Simulation summary

Formula	Symmetry	System	Theory	Lowest static phonon frequency in the supercell at 300 K (SCPH, r2SCAN-corrected potential) [1/cm]	SCPH static frequency of the lowest cell-doubling phonon at 300 K with an r2SCAN-corrected MLIP [1/cm]	Static SCPH frequency of the lowest zone-center optical mode at 300 K using an r2SCAN-corrected MLIP [1/cm]	Static frequency of the softest zone-centre optic mode, when that mode is polar, from SCPH at 300 K using an r²SCAN-corrected interatomic potential [1/cm]	Anharmonicity score σ^A at 300 K from SCPH using an r2SCAN-corrected MLIP	SCPH volume V at T = 300 K with an interatomic potential corrected to the r2SCAN level [Å³/atom]
monoclinic GeSi8	P21/m	temperature: 300	self-consistent phonons (a learned potential corrected by r2SCAN, on DFT's structure as the potential relaxed it when warm)	44	44	66	66	0.16	21.05